Simulation summary

Formula & Symmetry & Case & Theory & Directionally averaged hole effective mass (harmonic mean) [m₀] & experiment \\
\hline
cubic ordered SrTe0.25Se0.75 & Pm-3m & - & GGA-PBE & 0.406 & - \\
zinc-blende ZnSe & F-43m & at 1 GPa & GGA-PBEsol & 0.224 & ZnSe (zincblende, F-43m) at ambient pressure: hole mass 0.6 m_e (300 K) \\